- CsHg2AuSi2Te6 (010) surface [P2/c]: r²SCAN+rVV10 surface IP 5.25 eV
- Cs2HfO3 [Cmce], (010) surface: r²SCAN surface IP 3.76 eV
- Ba2SrIn2O6 [I4/mmm], (101) surface, ending in InO over O, from the bulk band edges: HSE06 surface IP 4.87 eV
- NaReO4 (sodium rhenium oxide) [I41/a], (112) face, O-terminated, with O, O and O beneath, from the bulk band edges: HSE06 surface IP 9.15 eV
- half-Heusler TiCoAs [F-43m], (110) surface, ending in TiCoAs over TiCoAs, from the bulk band edges: r²SCAN surface IP 4.48 eV
- BaSiAs2 (110) surface [I-42d]: r²SCAN+rVV10 surface IP 4.00 eV
- KInBr3 (potassium indium bromide) [P-3], (0001) face: r²SCAN+rVV10 surface IP 6.36 eV
- CaSn2F6 (calcium tin fluoride) [P-1], (011) face, SnF-terminated, with F, F and CaF beneath, from the bulk band edges: HSE06 surface IP 6.87 eV